First-principles data

Calculations on Ti3RhIr8 in P2/m with r2SCAN yield a cell volume V of 170.9 Å³ and a number of formula units Z of 1.
Calculations on orthorhombic lanthanum tantalate with r²SCAN+rVV10 yield a cell volume V (24 atoms) of 324.2 Å³ and a volume per atom of 13.51 Å³.
With r2SCAN, we obtain for Co4 Ni1 Zn1 in Amm2 a cell volume V of 132.7 Å³ and a number of formula units Z of 2.
With r²SCAN+rVV10, we obtain for Hf2 Pt1 S5 in P1 a cell volume V of 1699 Å³ and a number of atoms in the cell of 80.
With r2SCAN, we obtain for magnesium sulfide (MgS) in F4̄3m a cell volume V (Z = 4) of 180.7 Å³ and a volume per atom of 22.59 Å³.
Calculations on C48 Mg31 W1 in Cm with r2SCAN yield a cell volume V (Z = 2) of 1730 Å³ and a volume per atom of 10.81 Å³.
With r²SCAN+rVV10, we obtain for HgZn3Te4 in P-43m a cell volume V of 237.4 Å³, a number of atoms in the cell of 8 and a volume per atom of 29.67 Å³.
With PBE, we obtain for Ni1 Ru1 Si1 in F4̄3m a cell volume V of 167.8 Å³ and a number of formula units Z of 4.
Calculations on Ag9 Ni1 Ta2 in P4/mmm with r2SCAN (remark: doubtful) yield a cell volume V (Z = 1) of 204.1 Å³.
Calculations on Al3 Ga1 Ir2 Zr2 in Cm with SevenNet-l3i5 (machine-learned potential) yield a cell volume V of 273.1 Å³, a number of formula units Z of 2 and a volume per atom of 17.07 Å³.
Calculations on ZrNb2Al4 in I4/mmm with r2SCAN yield a cell volume V (Z = 2) of 245.8 Å³.
Calculations on C16H12O3 in P-1 with r²SCAN+rVV10 yield a cell volume V (Z = 2) of 569.2 Å³.
With PET-OMat-S (machine-learned potential), we obtain for Ge1 Se1 Sn2 Te2 in P3m1 a cell volume V (Z = 1) of 180.2 Å³.
Calculations on BaSrHf2O6 in Pm with PBEsol yield a cell volume V of 207.1 Å³, a number of formula units Z of 1 and a volume per atom of 20.71 Å³.
Calculations on Al3 Ni4 Ta1 in P4/mmm with PET-OMat-S (machine-learned potential) yield a cell volume V of 100.6 Å³ and a number of atoms in the cell of 8.
With r2SCAN, we obtain for YMn2B2 in I4/mmm (remark: doubtful) a cell volume V of 128.6 Å³ and a number of formula units Z of 2.